First-principles data

- PtBe in Cmcm: PBE unit cell volume (Z = 4) 93.20 Å³
- LaYFe₂Ge₄ in Pm: r2SCAN unit cell volume (8 atoms) 153.5 Å³
- ordered Ti₀.₅Zr₀.₅Se₀.₅Te₁.₅ in P1: r2SCAN+D3(BJ) conventional cell volume 166.4 Å³, number of atoms in the cell 6
- SrMn₃Ni₆P₅ in P6₃/mmc: PBE unit-cell volume 393.9 Å³, number of formula units Z 2, volume per atom 13.13 Å³
- PbLa4I5 in C2/m: PBE unit cell volume 831.8 Å³, number of atoms in the cell 20, volume per atom 41.59 Å³
- NaLaSn₂O₆ in P4/mmm: r2SCAN volume of the conventional unit cell (Z = 1) 132.2 Å³
- ReTcS₄ in P-1: r2SCAN+rVV10 volume of the unit cell (Z = 2) 220.0 Å³
- Al₃GaSb₂As₂ in Cmm2: revPBE conventional cell volume 436.2 Å³, number of formula units Z 2